At the r²SCAN level, Na3NiCr3S8 (R-3m) shows a θ_CW of -26 K. According to r²SCAN, Sc5Pd4Au (P4/mmm) has a hyperbolic bandwidth of 0.00 eV and a mean imaginary part of the interband dielectric function from 800 to 2500 nm of 11. At the r²SCAN level, RhCuSn4 (I4_1/amd) shows an ε_1 at 633 nm of -9.9 and a dielectric loss factor ε″ at 633 nm wavelength of 34. At the r²SCAN+rVV10 with HSE06 band edges level, the rhombohedral MoS2 (0001)/YCuO2 (11-20) heterojunction shows a ΔE_v (MoS2 relative to YCuO2) of -0.202 eV and a ΔE_c (MoS2 relative to YCuO2) of -2.72 eV. According to time-dependent r²SCAN, CaAl2P2 (P63/mmc) has an energy of the dominant peak in the electron energy-loss spectrum from time-dependent DFT of 15.9 eV. According to r²SCAN, BaSr2Hf6N9 (P63/mmc) has a mass density of 10.29 g/cm3, an energy above the convex hull of competing phases of 18 meV/atom, an E_coh per atom of 6.56 eV/atom and a D(E_F) of 0.21 per eV per atom. At the HSE06 level, Sr2ZnO3 (C2/c) shows an a of 5.677 Å, a b of 10.86 Å, a lattice parameter c of 11.86 Å, a mass density of 5.256 g/cm3, an average distance from each atom to its closest neighbor of 2.124 Å and a β (conventional cell) of 93.74 °. At the r²SCAN+rVV10 level, FrRbH2 (P4/mmm) shows a V/N of 30.2 Å³/atom.